When MoFeCuZn (space group P4mm, no. 99) is calculated with DFT (PBEsol), the unit cell volume is 51.41 Å³ and the number of formula units Z is 1.

We ran r2SCAN meta-GGA on Sc6Ni2In (space group Immm, no. 71) and found that its unit cell volume (36 atoms) is 737.6 Å³.

When copper(I) telluride (Cu2Te) (space group I41/amd, no. 141) is calculated with RPBE, the unit cell volume is 264.0 Å³ and the number of formula units Z is 4.

When Nb5SnB2 (space group I4/mcm) is calculated with r2SCAN meta-GGA, the unit cell volume is 493.1 Å³, the number of atoms in the cell is 32 and the volume per atom is 15.41 Å³.

We ran PET-MAD-S 1.6 (machine-learned potential) on Zn2Al3 (space group Immm) and found that its unit cell volume is 155.6 Å³ and its number of formula units Z is 2.

We ran r2SCAN+rVV10 on Pd3Pb3Bi4 (space group I-43d, no. 220) and found that its unit cell volume is 1019 Å³, its number of atoms in the cell is 40 and its volume per atom is 25.47 Å³.

We ran Stillinger-Weber (force field) on Hg4S2TeSe (space group P-4m2) and found that its unit cell volume is 444.6 Å³, its number of formula units Z is 2 and its volume per atom is 27.79 Å³.

We ran vdW-DF-cx on Sb4AsTe4 (space group P-3m1, no. 164) and found that its unit cell volume is 267.8 Å³ and its number of formula units Z is 1.